Computed values

Compound, Space group, Theory, "Unit-cell volume (hexagonal axes, Z = 3) [Å³]"
V2Ta3, R-3m, MACE-MPA-0 (machine-learned potential), 245.3